Calculated properties

Within r2SCAN meta-GGA, SrAgO₂ (#123) is found to have an elastic constant C11 of 277 GPa, an elastic constant C12 of 114 GPa, an elastic constant C13 of 28.5 GPa, an elastic constant C33 of 141 GPa, an elastic constant C44 of 27.3 GPa and an elastic constant C66 of 77.0 GPa.
Rb₂Se₂ (#189) was studied in r²SCAN+rVV10, where its elastic constant C11 equals 29.4 GPa, its elastic constant C12 equals 17.0 GPa, its elastic constant C13 equals 11.4 GPa, its elastic constant C33 equals 19.7 GPa and its elastic constant C44 equals 10.4 GPa.
Within r2SCAN meta-GGA, SrCaMg₄Pt₂ (#38) is found to have an elastic constant C11 of 81.3 GPa, an elastic constant C12 of 45.2 GPa, an elastic constant C13 of 28.6 GPa, an elastic constant C22 of 77.4 GPa, an elastic constant C23 of 32.7 GPa and an elastic constant C33 of 62.6 GPa.
ZnSn₂As₃ (#9) was studied in r²SCAN+rVV10 (remark: elastically unstable), where its elastic constant C46 equals 13.3 GPa.
MnTaS₄ (#12) was studied in r²SCAN+rVV10, where its elastic constant C44 equals 31.8 GPa, its elastic constant C55 equals 27.6 GPa, its elastic constant C66 equals 18.9 GPa, its elastic constant C15 equals -6.0 GPa, its elastic constant C25 equals -6.6 GPa and its elastic constant C35 equals -29.4 GPa.
ZrMnIr (Imma) was studied in r2SCAN meta-GGA, where its elastic constant C11 equals 265 GPa, its elastic constant C12 equals 99.1 GPa, its elastic constant C13 equals 153 GPa, its elastic constant C22 equals 366 GPa, its elastic constant C23 equals 97.5 GPa and its elastic constant C33 equals 299 GPa.
Zn₂Fe₃CrO₈ (#166) was studied in r²SCAN+U, where its elastic constant C11 equals 304 GPa, its elastic constant C12 equals 140 GPa, its elastic constant C13 equals 124 GPa, its elastic constant C33 equals 308 GPa, its elastic constant C44 equals 66.0 GPa and its elastic constant C14 equals 17.3 GPa.
Within r2SCAN meta-GGA, Ca₂ZnWN₄ (#31) (remark: elastically unstable) is found to have an elastic constant C44 of 52.8 GPa, an elastic constant C55 of 39.0 GPa and an elastic constant C66 of -7.2 GPa.
Within r²SCAN+U, Mg₄FeO₅ (#2) is found to have an elastic constant C11 of 301 GPa, an elastic constant C12 of 85.1 GPa, an elastic constant C13 of 78.5 GPa, an elastic constant C22 of 339 GPa, an elastic constant C23 of 77.3 GPa and an elastic constant C33 of 353 GPa.
V₄Mo₅ (#12) was studied in r2SCAN meta-GGA, where its elastic constant C44 equals 78.1 GPa, its elastic constant C55 equals 86.2 GPa, its elastic constant C66 equals 129 GPa, its elastic constant C15 equals 19.8 GPa, its elastic constant C25 equals 21.7 GPa and its elastic constant C35 equals -37.2 GPa.
TcCl₄ (technetium tetrachloride) (#61) was studied in r²SCAN+rVV10, where its elastic constant C11 equals 53.4 GPa, its elastic constant C12 equals 6.5 GPa, its elastic constant C13 equals 9.8 GPa, its elastic constant C22 equals 26.2 GPa, its elastic constant C23 equals 5.3 GPa and its elastic constant C33 equals 29.6 GPa.
Within r2SCAN meta-GGA, Ag₂SnF₇ (#15) is found to have an elastic constant C11 of 146 GPa, an elastic constant C12 of 63.9 GPa, an elastic constant C13 of 18.0 GPa, an elastic constant C22 of 110 GPa, an elastic constant C23 of 18.5 GPa and an elastic constant C33 of 52.0 GPa.